Computed values

Crystal; Space group; Theory; Remark; net spin moment [μB per atom]
Li3MoBr8; P2; r2SCAN+U+rVV10; -; 0.1
Ir(HF2)F4; C2/m, #12; r2SCAN+rVV10; -; 0.0
ErPdGa2; Cmcm; r²SCAN; 4f moments left out; 0.0
RaAc7Sb5Te2Se; P4/mmm, #123; r2SCAN+rVV10; -; 0.0
Mn3Pd2Au3; P-62m, #189; r²SCAN; -; 0.0
cobalt oxyfluoride; P4_12_12, #92; r²SCAN; not the ground state; 0.7
Fe6Pd5Au; Immm, #71; r²SCAN; -; 1.7
NaCeP2Se6; P2_1/c, #14; BLYP; -; 0.1
Gd2MoO6; I4_1/acd, #142; r2SCAN+U; -; 0.0
Sc6NbO12; R-3, #148; r²SCAN; the magnetic order is undecided; 0.1
PtGaTaTe5; P-3m1, #164; r2SCAN+rVV10; the magnetic order is undecided; 0.1
YTiSb; P4/nmm, #129; r2SCAN+rVV10; -; 0.0
RhTaO4; Cmmm, #65; r²SCAN; -; 0.0
Pb3O2Se; Cmcm, #63; r2SCAN+rVV10; -; 0.0
plutonium hexaboride; Pm-3m, #221; r²SCAN; -; 0.0
YAg4Sn3Te8; R-3m, #166; r²SCAN; -; 0.0
Fe3(BO3)F3; P6_3/m, #176; r2SCAN+U; -; 0.0
MgTi3O6; R-3; r2SCAN+U; -; 0.0
Mg3HgTe4; P-43m, #215; r²SCAN; -; 0.0
Ni7O8; Fm-3m, #225; HSE; -; 0.0
Zr2V3Fe; R-3m; r²SCAN; -; 0.2
ZrVS3Se; P3m1; r2SCAN+rVV10+SOC; -; 0.2
Sc4TiAu5; P4/mmm, #123; r²SCAN; -; 0.2
Rh3SnGe2; P6/mmm, #191; DFT-LDA; -; 0.0